Computed values

Crystal	Space group	Functional	Remark	Result
Pd4FeNi4 intermetallic	No. 139	r2SCAN	-	unit cell volume 229.7 Å³; number of atoms in the cell 18
LiAu2F6	P321	r2SCAN	-	unit cell volume 128.4 Å³; number of atoms in the cell 9
antiperovskite Fe3ZnC	-	r2SCAN	-	unit cell volume 55.54 Å³; number of atoms in the cell 5; volume per atom 11.11 Å³
GeMo2N4	No. 58	r2SCAN	-	unit cell volume 146.6 Å³; number of formula units Z 2
V2CGe	P63/mmc	PBEsol	-	unit cell volume (Z = 2) 92.24 Å³; volume per atom 11.53 Å³
scandium zinc rhodium oxide ScZnRhO4	No. 74	r2SCAN+D3(BJ)	-	unit cell volume (Z = 4) 314.1 Å³
Sc3TiCo16Au4	P-43m	r2SCAN	doubtful	unit cell volume 316.0 Å³; number of formula units Z 1
wurtzite AlSb	-	CHGNet 0.3.0 (machine-learned potential)	-	unit cell volume (Z = 2) 119.9 Å³; volume per atom 29.97 Å³
2H-AgGaO2	No. 194	MACE-MPA-0 (machine-learned potential)	-	unit cell volume 100.4 Å³; number of formula units Z 2; volume per atom 12.55 Å³
ZnZr3 intermetallic	No. 194	HSE06	-	unit cell volume 165.9 Å³; number of formula units Z 2
SrCu2O2	I41/amd	rigid-ion Morse (force field)	doubtful: it relaxed to a cell whose proportions differ from the given one's by over 8%	unit cell volume 273.4 Å³; number of atoms in the cell 20; volume per atom 13.67 Å³
vanadium titanium silicide VTi3Si8	No. 38	PET-MAD-S 1.6 (machine-learned potential)	-	unit cell volume (24 atoms) 329.6 Å³
Na3SH	No. 221	LDA	-	unit cell volume 79.89 Å³; number of atoms in the cell 5
V2CuGe	Ama2	PBEsol	-	unit cell volume 209.4 Å³; number of atoms in the cell 16; volume per atom 13.09 Å³
KSr4(BO3)3	No. 40	r2SCAN	-	unit cell volume 909.8 Å³; number of formula units Z 4; volume per atom 13.38 Å³
Zr4BN2	Cmcm	r2SCAN	-	unit cell volume (28 atoms) 399.3 Å³; volume per atom 14.26 Å³